Q: What does PET-MAD, harmonic, at constant volume, on a structure that the potential relaxed and DFT didn't give for TaCO4 (P42/mnm)?
A: The harmonic heat capacity at 298 K by a learned potential is 99.0 J/(mol K).

Task: estimate the r²SCAN+rVV10, quasi-harmonic to first order, at constant pressure, with the electrons' part, if any result for SnAs2 (Pa-3, cubic).
Answer: heat capacity at constant pressure at 300 K by r2SCAN 73.2 J/(mol K)

Task: estimate the PET-OMAD-S (machine-learned potential) result for Sc2InAlN4 (R-3m).
Answer: entropy at 298.15 K 135.76 J/(mol K)

Q: What does PBEsol+DMFT give for Co8N(111) (Fm-3m, cubic) (12.3 Å film)?
A: The electronic heat capacity coefficient γ is 180.72 mJ/(mol K²).

Q: What does r²SCAN+U give for Sr6FeRu2O12 (C2/m, monoclinic)?
A: The energy above hull is 0.0 meV/atom, the states at Fermi level is 0.25 per eV per atom, the unenhanced Sommerfeld coefficient is 12.2 mJ/(mol K²) and the density is 5.60 g/cm³.

Task: estimate the r²SCAN result for ScZr5P6 (C2/m, monoclinic).
Answer: energy above hull 28 meV/atom, cohesive energy 5.96 eV/atom, states at Fermi level 0.41 per eV per atom, unenhanced Sommerfeld coefficient 11.5 mJ/(mol K²) and density 5.13 g/cm³

Q: What does r²SCAN give for Rh2MnAl (Fm-3m, cubic)?
A: The isochoric heat capacity (50 K) is 16.8 J/(mol K), the isochoric heat capacity (100 K) is 51.2 J/(mol K), the isochoric heat capacity (200 K) is 82.0 J/(mol K), the isochoric heat capacity (298 K) is 90.8 J/(mol K), the isochoric heat capacity (600 K) is 97.6 J/(mol K) and the isochoric heat capacity (1000 K) is 98.8 J/(mol K).

Task: estimate the r²SCAN result for LiMoO2(PO4) (P2_1/c, monoclinic).
Answer: vibrational entropy (50 K) 9.0 J/(mol K), vibrational entropy (100 K) 36.0 J/(mol K), vibrational entropy (200 K) 96.3 J/(mol K), vibrational entropy (298 K) 149.4 J/(mol K), vibrational entropy (600 K) 271.8 J/(mol K) and vibrational entropy (1000 K) 377.1 J/(mol K)